Computed values

Q: What does HSE06 give for CaF2 (Fm-3m) (temperature: 300)?
A: The maximum directional lattice thermal conductivity κ_lat at T = 300 K (BTE with HSE06 force constants) is 8.17 W/(m K), the isotropic average of κ_l at 300 K in the absence of isotopic disorder (HSE06 Boltzmann transport calculation) is 8.20 W/(m K), the relative contribution of four-phonon processes to the scattering of heat-carrying modes at 300 K, from the Boltzmann transport equation with HSE06 is 12.7 %, the Λ_50 at 300 K (phonon BTE, HSE06) is 7.4 nm, the phonon thermal conductivity along a at 300 K from the BTE with HSE06 force constants is 8.17 W/(m K) and the BTE-calculated LTC along the b axis at 300 K using HSE06 is 8.17 W/(m K).
In the lab, it shows a thermal conductivity of 10 W/(m K) (cubic).

Task: estimate the HSE06 result for Li2BaGeSe4 (I-42m).
Answer: maximum directional lattice thermal conductivity κ_lat at T = 300 K (BTE with HSE06 force constants) 2.19 W/(m K)

Q: What does HSE06 give for Ho2TeSe2 (Fddd) (temperature: 300)?
A: The maximum directional lattice thermal conductivity κ_lat at T = 300 K (BTE with HSE06 force constants) is 2.56 W/(m K), the isotropic average of κ_l at 300 K in the absence of isotopic disorder (HSE06 Boltzmann transport calculation) is 2.44 W/(m K), the relative contribution of four-phonon processes to the scattering of heat-carrying modes at 300 K, from the Boltzmann transport equation with HSE06 is 4.4 %, the Λ_50 at 300 K (phonon BTE, HSE06) is 57.2 nm, the phonon thermal conductivity along a at 300 K from the BTE with HSE06 force constants is 2.56 W/(m K) and the BTE-calculated LTC along the b axis at 300 K using HSE06 is 2.52 W/(m K).

Task: estimate the HSE06 result for h-MgO (temperature: 300, grain: 20).
Answer: maximum directional lattice thermal conductivity κ_lat at T = 300 K (BTE with HSE06 force constants) 121.80 W/(m K), isotropic average of κ_l at 300 K in the absence of isotopic disorder (HSE06 Boltzmann transport calculation) 83.99 W/(m K), relative contribution of four-phonon processes to the scattering of heat-carrying modes at 300 K, from the Boltzmann transport equation with HSE06 5.0 %, Λ_50 at 300 K (phonon BTE, HSE06) 85.5 nm, phonon thermal conductivity along a at 300 K from the BTE with HSE06 force constants 56.11 W/(m K) and BTE-calculated LTC along the b axis at 300 K using HSE06 56.11 W/(m K)
Experimentally, MgO (cubic, Fm-3m) has a thermal conductivity of 36 W/(m K).

Task: estimate the HSE06 result for In2WO6 (P4_2/mnm).
Answer: maximum directional lattice thermal conductivity κ_lat at T = 300 K (BTE with HSE06 force constants) 10.38 W/(m K)

Q: What does HSE06 give for La2MgNiO6 (R-3)?
A: The maximum directional lattice thermal conductivity κ_lat at T = 300 K (BTE with HSE06 force constants) is 3.05 W/(m K).

Q: What does HSE06 give for KSnAs (P63mc) (temperature: 300)?
A: The maximum directional lattice thermal conductivity κ_lat at T = 300 K (BTE with HSE06 force constants) is 3.84 W/(m K), the isotropic average of κ_l at 300 K in the absence of isotopic disorder (HSE06 Boltzmann transport calculation) is 3.14 W/(m K), the relative contribution of four-phonon processes to the scattering of heat-carrying modes at 300 K, from the Boltzmann transport equation with HSE06 is 12.6 %, the Λ_50 at 300 K (phonon BTE, HSE06) is 24.6 nm, the phonon thermal conductivity along a at 300 K from the BTE with HSE06 force constants is 3.84 W/(m K) and the BTE-calculated LTC along the b axis at 300 K using HSE06 is 3.84 W/(m K).

Q: What does HSE06 give for CsSbTeO6 (Imma)?
A: The maximum directional lattice thermal conductivity κ_lat at T = 300 K (BTE with HSE06 force constants) is 7.01 W/(m K).

Task: estimate the HSE06 result for GaBP2 (I-42d) (temperature: 300).
Answer: maximum directional lattice thermal conductivity κ_lat at T = 300 K (BTE with HSE06 force constants) 77.43 W/(m K), isotropic average of κ_l at 300 K in the absence of isotopic disorder (HSE06 Boltzmann transport calculation) 78.79 W/(m K), relative contribution of four-phonon processes to the scattering of heat-carrying modes at 300 K, from the Boltzmann transport equation with HSE06 4.0 %, Λ_50 at 300 K (phonon BTE, HSE06) 689.7 nm, phonon thermal conductivity along a at 300 K from the BTE with HSE06 force constants 77.43 W/(m K) and BTE-calculated LTC along the b axis at 300 K using HSE06 77.43 W/(m K)

Task: estimate the HSE06 result for Ti3SiO8 (P-43m) (temperature: 300).
Answer: maximum directional lattice thermal conductivity κ_lat at T = 300 K (BTE with HSE06 force constants) 3.51 W/(m K), isotropic average of κ_l at 300 K in the absence of isotopic disorder (HSE06 Boltzmann transport calculation) 3.51 W/(m K), relative contribution of four-phonon processes to the scattering of heat-carrying modes at 300 K, from the Boltzmann transport equation with HSE06 12.3 %, Λ_50 at 300 K (phonon BTE, HSE06) 2.1 nm, phonon thermal conductivity along a at 300 K from the BTE with HSE06 force constants 3.51 W/(m K) and BTE-calculated LTC along the b axis at 300 K using HSE06 3.51 W/(m K)